Computed values

## Ca2PtZn4Ga3 (P-4m2)
r²SCAN results
states at Fermi level with spin-orbit coupling: 0.42 per eV per atom

## Nb2MoSe6 (P-1), neutral Nb antisite on the Mo site, 36 atoms per supercell
optB88-vdW results
density of states within about 0.4 eV of the Fermi level: 0.378 states/eV per atom

## Y8RuAg2 (C2/m)
r²SCAN results
states at the Fermi level per eV per atom of its element (Y 4d): 0.70
states at the Fermi level per eV per atom of its element (Ru 4d): 0.20
states at the Fermi level per eV per atom of its element (Ag 4d): 0.047

## ordered Sc0.25Ga0.75N (Cm)
r²SCAN results
mean phonon frequency (Sc): 311 cm-1
mean phonon frequency (Ga): 228 cm-1
mean phonon frequency (N): 558 cm-1

## Ti4C (R-3m)
r²SCAN results
resistivity times mean free path along worst axis: 25.1 ×10⁻¹⁶ Ω m²

## YMg9Ag3 (C2/m)
r²SCAN results
states at the Fermi level: 0.52 per eV per atom

## Sr2InTaO6 (P21/c)
Boltzmann equation in r2SCAN results
share of the lattice thermal conductivity that is tunnelling between modes at 300 K by the Boltzmann equation in r2SCAN: 12.63 %
ratio of the best direction's lattice thermal conductivity to the worst's at 300 K by the Boltzmann equation in r2SCAN: 1.06
lattice thermal conductivity in its worst direction at 300 K by the Boltzmann equation in r2SCAN: 3.96 W/(m K)
mean width of the phonons, as a share of their frequency, in r2SCAN at 300 K: 2.8 %
mean lattice thermal conductivity in r2SCAN at 300 K: 4.07 W/(m K)

## K3CdH5 (I4/mcm)
r²SCAN results
elastic constant (C11): 28.0 GPa
elastic constant (C12): 7.5 GPa
elastic constant (C13): 12.0 GPa
elastic constant (C33): 34.7 GPa
elastic constant (C44): 15.4 GPa
elastic constant (C66): 11.9 GPa

## K3Pt2O6 (R-3)
r²SCAN results
mean Bader basin volume (K): 20.1 Å³
mean Bader basin volume (Pt): 13.4 Å³
mean Bader basin volume (O): 15.4 Å³

## cubic AgIn5S8, S monovacancy, 16e position (0.87, 0.87, 0.87), grown under conditions most conducive to this defect
r2SCAN with HSE06 band edges results
remark: further charges may be stable
formation energy with Fermi level in mid gap: -0.42 eV

## Nb3B4 (Immm)
r2SCAN+D3(BJ)-ATM results
formation energy: -0.85 eV per atom

## Ca2Rh3Ir3B4 (P2/m)
r²SCAN results
resistivity times mean free path along worst axis: 24.9 ×10⁻¹⁶ Ω m²

## Li2InCl3 (Immm)
HSE06+BSE results
binding energy of the lowest direct exciton: 0.592 eV
energy of the lowest bright exciton: 3.322 eV
refractive index at 589 nm with excitons: 2.220

## Hf4ZrS8Te2 (C2/m), at a pressure of 0.5 GPa
SCAN+rVV10 results
computed band gap: 0.00 eV

## Sr4Ni3O9 (P321)
r2SCAN+U results
computed band gap: 1.64 eV

## Sr3TaP3O (Pnma), calculated at 300 K
r2SCAN+rVV10 results
cubic forces at classical thermal displacements percent of harmonic: 16
four phonon percent of heat carrying phonons scattering: 4
tunnelling percent of conductivity: 4

## NdCoGe2 (Cmcm)
r²SCAN results
remark: 4f levels left out
computed band gap: 0.00 eV

## Cs4Dy3HoSe8 (R-3m)
r2SCAN+rVV10 shifted to the HSE06 gap results
remark: 4f levels left out
computed onset above band gap: 0.72 eV
onset of direct absorption at 10 per μm: 3.37 eV
direct absorption at 589 nm: 0.00 per μm
efficiency of an ideal solar cell 0.5 μm thick by direct absorption: 1.8 %

## Cr2PdTe6 (P-31m)
PBEsol+SOC results
magnetic moment: 0.57 μB per atom

## PdCuGa5 (C2/c)
r²SCAN results
absorption of a small sphere in water (400 to 700 nm): 8.7 μm²/μm³
absorption of a small sphere in water (700 to 1350 nm): 2.5 μm²/μm³

## cubic zinc selenide (111)B with a fluorite-type PtIn2(111) overlayer, fit 3
r2SCAN+rVV10 with HSE06 band edges results
remark: this method failed a lab check: a barrier's change between two metals on one substrate
electron barrier: 1.05 eV
hole barrier: 1.29 eV

## In5N2AsSb2 (R3m)
LDA results
remark: doubtful: it includes the strain energy of another functional's geometry
formation energy: 0.16 eV per atom

## YGaAl3N5 (Imm2), +1% (100) biaxial strain
r²SCAN results
computed band gap: 2.45 eV

## SrCu2S2 (Fddd)
r2SCAN with spin–orbit coupling results
valence spin splitting: 0.00 meV
valence spin splitting coefficient α: 0.00 eV Å
conduction spin splitting: 0.00 meV
conduction spin splitting coefficient α: 0.00 eV Å